compound & space group & method & remark & result \\
\hline
NaZnSb & P4/nmm, #129 & DFT-PBEsol & - & volume of the conventional unit cell 143.0 Å³; number of formula units Z 2 \\
CsTcF5 & Pmc21, #26 & DFT (r2SCAN) & - & unit-cell volume (Z = 4) 520.0 Å³ \\
Ba3MgO & Pm-3m, #221 & hybrid DFT (HSE06) & - & unit-cell volume 175.7 Å³; number of atoms in the cell 5 \\
Ta4WRu3 & P4/mmm, #123 & MACE-MPA-0 (machine-learned potential) & - & unit-cell volume (Z = 1) 130.4 Å³ \\
LuMn2Si2 & I4/mmm, #139 & DFT (r2SCAN) & - & conventional cell volume (Z = 2) 151.8 Å³ \\
InGaAlTe4 & I-4 & DFT (LDA) & - & unit cell volume 433.7 Å³; number of atoms in the cell 14; volume per atom 30.98 Å³ \\
δ-Ni5Ga3 & - & PET-OMat-S (machine-learned potential) & - & volume of the unit cell (16 atoms) 190.1 Å³; volume per atom 11.88 Å³ \\
InS & R3m & r2SCAN+rVV10 & - & volume of the unit cell (hexagonal axes) 316.0 Å³; number of atoms in the cell 12 \\
Sn3BiSbSe6 & P312, #149 & DFT (LDA) & - & conventional cell volume (Z = 1) 303.6 Å³ \\
ScGaAl2O6 & R3, #146 & DFT (r2SCAN) & - & unit-cell volume (hexagonal axes) 283.6 Å³; number of atoms in the cell 30 \\
rock-salt BeO & - & DFT (r2SCAN) & - & unit cell volume (Z = 4) 47.62 Å³; volume per atom 5.952 Å³ \\
Ba2Au3Al4As & P-4m2 & DFT-PBEsol & - & volume of the unit cell (Z = 1) 220.8 Å³; volume per atom 22.08 Å³ \\
Zn2VO4 & C2/m, #12 & hybrid DFT (HSE06) & - & volume of the conventional unit cell 158.8 Å³; number of formula units Z 2 \\
WTiS2Se2 & P-6m2, #187 & r2SCAN+D3(BJ) & - & cell volume V (6 atoms) 118.9 Å³ \\
InAlPSb & P3m1 & DFT (r2SCAN) & - & unit cell volume 219.3 Å³; number of atoms in the cell 8 \\
AuHg2InS4 & Pmn21, #31 & DFT (r2SCAN) & - & unit-cell volume (Z = 2) 406.2 Å³ \\
Nb2Pt3Zn & P4/mmm, #123 & SevenNet-0 (machine-learned potential) & - & cell volume (6 atoms) 96.66 Å³; volume per atom 16.11 Å³ \\
ScAl3O6 & Cm, #8 & PW91 & - & unit cell volume 211.1 Å³; number of formula units Z 2; volume per atom 10.55 Å³ \\
YCuC & P42/mmc, #131 & DFT (r2SCAN) & - & volume of the unit cell 94.80 Å³; number of formula units Z 2 \\
Zr2AlSb2 & P4/nmm, #129 & r2SCAN+rVV10 & - & unit cell volume (Z = 2) 227.0 Å³ \\
simple cubic As & - & DFT-PBE & - & unit cell volume 20.43 Å³; number of atoms in the cell 1 \\
Mn2GaB6 & R-3m & hybrid DFT (HSE06) & - & volume of the conventional unit cell (hexagonal axes, 27 atoms) 245.7 Å³ \\
Bi7SbSe12 & Pm, #6 & PET-OMat-S+D3(BJ) (machine-learned potential) & - & conventional cell volume 544.1 Å³; number of formula units Z 1 \\
CuBF4 & Pbca, #61 & r2SCAN+rVV10 & - & unit cell volume 537.6 Å³; number of atoms in the cell 48; volume per atom 11.20 Å³ \\
W3Cr & Fm-3m, #225 & DFT-PBEsol & - & unit cell volume 234.7 Å³; number of atoms in the cell 16 \\
Ca4LaSbTe4 & Cmmm & DFT (r2SCAN) & - & unit-cell volume 1331 Å³; number of formula units Z 4 \\
NaTlFe2S4 & C2 & PET-OMat-S (machine-learned potential) & - & unit-cell volume (Z = 2) 353.0 Å³ \\
LiCaCuF6 & P-31c, #163 & DFT (r2SCAN) & - & volume of the conventional unit cell (Z = 2) 215.1 Å³ \\
TiMo3 & Immm, #71 & DFT-PBEsol & - & unit cell volume 122.1 Å³; number of formula units Z 2 \\
YFe2GeSi & I4mm, #107 & DFT (r2SCAN) & doubtful: it relaxed to a cell whose proportions differ from the given one's by over 8% & unit-cell volume (10 atoms) 161.3 Å³ \\
WSbO4 & Pnc2 & hybrid DFT (HSE06) & - & volume of the unit cell 184.9 Å³; number of formula units Z 2 \\
Zr2AlN & P63/mmc, #194 & DFT (r2SCAN) & - & cell volume V (Z = 2) 131.2 Å³ \\